Computed values

compound	symmetry	functional	result
Ni$_4$DyLa	F$\bar{4}$3m, no. 216	r²SCAN	conventional cell volume 372.7 Å³; number of formula units Z 4
C$_7$H$_5$N	Pc, no. 7	HSE06+D3	volume of the conventional unit cell 275.0 Å³; number of formula units Z 2